Simulation summary

compound & symmetry & functional & remark & magnetic moment per formula unit [μB] \\
\hline
MnTa$_{3}$Nb$_{8}$V$_{4}$S$_{8}$ & P4mm & r2SCAN+rVV10 & the magnetic order is undecided & 0.00 \\